| compound | symmetry | system | theory | atomic volume [Å³/atom] |
|---|---|---|---|---|
| AgGa0.367Al0.633O2 | R-3m, rhombohedral | chemically disordered alloy | DFT (r2SCAN) | 11 |
| MgHgS2 | Pmc21, orthorhombic | - | HSEsol | 24 |
| K2SCl6 | Fm-3m, cubic | - | vdW-DF-C09 | 24 |
| Ni3Rh3S8 | R-3m, rhombohedral | - | DFT (r2SCAN) | 16 |